First-principles data

MgZn₂O₃ (space group P3m1), +1.5% uniaxial strain along [0001], other dimensions held / GGA-PBEsol / ΔE vs. the undeformed cell 1.270 meV per atom / uniaxial tensile stress (negative in compression) 3.387 GPa
SnSi₅C₆ (space group P3m1), +1.5% biaxial strain in the (10-10) plane, other dimensions held / r²SCAN / ΔE vs. the undeformed cell 8.149 meV per atom / mean in-plane stress (negative in compression) 7.630 GPa
Pt (space group Fm-3m), +2.4% biaxial strain in the (001) plane, other dimensions held / MACE-MPA-0 (machine-learned potential) / ΔE vs. the undeformed cell 27.26 meV per atom / mean in-plane stress (negative in compression) 10.96 GPa
β-dimagnesium silicide, -0.75% biaxial strain in the (001) plane / r²SCAN / ΔE vs. the undeformed cell 1.089 meV per atom / mean in-plane stress (negative in compression) -1.114 GPa
rock-salt burnt lime, +2.4% biaxial strain in the (001) plane / PET-MAD-S 1.6 (machine-learned potential) / ΔE vs. the undeformed cell 10.97 meV per atom / mean in-plane stress (negative in compression) 4.996 GPa
delafossite copper(I) gallium oxide (space group R-3m), -1.2% biaxial strain in the (0001) plane / PET-OMat-S (machine-learned potential) / ΔE vs. the undeformed cell 2.717 meV per atom / mean in-plane stress (negative in compression) -3.274 GPa
cubic boron monophosphide, +1.2% uniaxial strain along [111] / GGA-PBE / ΔE vs. the undeformed cell 2.028 meV per atom / uniaxial tensile stress (negative in compression) 4.682 GPa
half-Heusler YNiSb, +3.6% biaxial strain in the (001) plane, other dimensions held / GGA-PBEsol / ΔE vs. the undeformed cell 37.54 meV per atom / mean in-plane stress (negative in compression) 7.522 GPa
fluorite-type strontium dichloride (space group Fm-3m), -3% uniaxial strain along [111] / PBE+D3 / ΔE vs. the undeformed cell 2.379 meV per atom / uniaxial tensile stress (negative in compression) -0.859 GPa
ordered PbS₀.₂₅Se₀.₇₅ (space group P4/mmm), -4.5% uniaxial strain along [001], other dimensions held / PET-OMat-S (machine-learned potential) / ΔE vs. the undeformed cell 25.76 meV per atom / uniaxial tensile stress (negative in compression) -6.941 GPa
GaAl₂N₃ (space group P3m1), -3% biaxial strain in the (0001) plane, other dimensions held / rSCAN / ΔE vs. the undeformed cell 34.78 meV per atom / mean in-plane stress (negative in compression) -18.31 GPa
fluorite ceric oxide, +2% biaxial strain in the (001) plane / GGA-PBEsol / ΔE vs. the undeformed cell 11.97 meV per atom / mean in-plane stress (negative in compression) 7.566 GPa
Mg₂CdZnO₄ (space group P4/mmm), -1.5% biaxial strain in the (100) plane / WC / ΔE vs. the undeformed cell 4.302 meV per atom / mean in-plane stress (negative in compression) -4.350 GPa
zinc-blende GaAs (space group F-43m), +3% biaxial strain in the (111) plane / PET-OMat-S (machine-learned potential) / ΔE vs. the undeformed cell 17.59 meV per atom / mean in-plane stress (negative in compression) 3.704 GPa
Mo (molybdenum) (space group Im-3m), +1.5% shear strain between [001] and [110] / r²SCAN (remark: doubtful) / ΔE vs. the undeformed cell 1.095 meV per atom
sphalerite (zinc monosulfide), +2% biaxial strain in the (001) plane, other dimensions held / GGA-PBE / ΔE vs. the undeformed cell 6.486 meV per atom / mean in-plane stress (negative in compression) 2.847 GPa
AlB₅N₆ (space group Cm), +2.4% biaxial strain in the (001) plane / DFT-LDA / ΔE vs. the undeformed cell 18.98 meV per atom / mean in-plane stress (negative in compression) 19.09 GPa
AlBNAs (space group R3m), +2.4% biaxial strain in the (10-10) plane, other dimensions held / PBEsol+D3 / ΔE vs. the undeformed cell 16.62 meV per atom / mean in-plane stress (negative in compression) 8.775 GPa
rhombohedral tetraaluminium tricarbide, -2.4% biaxial strain in the (0001) plane, other dimensions held / GGA-PBEsol / ΔE vs. the undeformed cell 19.93 meV per atom / mean in-plane stress (negative in compression) -12.21 GPa
wurtzite carborundum, +3% biaxial strain in the (0001) plane / EDIP (force field) / ΔE vs. the undeformed cell 28.24 meV per atom / mean in-plane stress (negative in compression) 14.04 GPa
TiMoS₄ (space group P-6m2), +1.5% uniaxial strain along [1-100], other dimensions held / GFN1-xTB (tight binding) (remark: doubtful: it relaxed to a cell whose proportions differ from the given one's by over 8%) / ΔE vs. the undeformed cell 1.745 meV per atom / uniaxial tensile stress (negative in compression) 1.980 GPa
SnGeBi₄Te₈, 2D form, +2% uniaxial strain along a shortest lattice vector / GGA-PBEsol / ΔE vs. the undeformed cell 2.053 meV per atom / uniaxial stress (tension positive) 1.472 N/m
CdCl₂ (cadmium dichloride) (space group R-3m), +0.8% uniaxial strain along [11-20] / PET-MAD-S 1.6+D3(BJ) (machine-learned potential) / ΔE vs. the undeformed cell 0.250 meV per atom / uniaxial tensile stress (negative in compression) 0.387 GPa
SnGeSi₄ (space group I-4m2), +1.5% biaxial strain in the (001) plane / GFN1-xTB (tight binding) / ΔE vs. the undeformed cell 3.260 meV per atom / mean in-plane stress (negative in compression) 1.439 GPa
rock-salt lithium fluoride, +1.5% uniaxial strain along [001], other dimensions held / PET-OMAD-S (machine-learned potential) / ΔE vs. the undeformed cell 0.713 meV per atom / uniaxial tensile stress (negative in compression) 1.799 GPa
cubic Laves phase Au₂Pb, +2% biaxial strain in the (001) plane, other dimensions held / EAM (force field) / ΔE vs. the undeformed cell 11.09 meV per atom / mean in-plane stress (negative in compression) 3.987 GPa
rorisite (CaFCl) (space group P4/nmm), +1.5% biaxial strain in the (001) plane / PET-OMat-S (machine-learned potential) / ΔE vs. the undeformed cell 1.511 meV per atom / mean in-plane stress (negative in compression) 0.933 GPa
2H-MoSSe, +1% biaxial strain in the (0001) plane / PET-MAD-S 1.6+D3(BJ) (machine-learned potential) / ΔE vs. the undeformed cell 2.603 meV per atom / mean in-plane stress (negative in compression) 2.136 GPa
TiSiC2 (space group P-4m2), -1% biaxial strain in the (110) plane / MACE-MPA-0 (machine-learned potential) / ΔE vs. the undeformed cell 1.158 meV per atom / mean in-plane stress (negative in compression) -1.604 GPa
GaBNP (space group P3m1), +3.6% biaxial strain in the (0001) plane, other dimensions held / AM05 / ΔE vs. the undeformed cell 36.64 meV per atom / mean in-plane stress (negative in compression) 12.99 GPa
phi-AgIn₂, +1% biaxial strain in the (001) plane / GGA-PBEsol (remark: doubtful) / ΔE vs. the undeformed cell 1.831 meV per atom
ZrSiC2 (space group R3m), +2.25% uniaxial strain along [0001], other dimensions held / SevenNet-l3i5 (machine-learned potential) / ΔE vs. the undeformed cell 5.929 meV per atom / uniaxial tensile stress (negative in compression) 6.071 GPa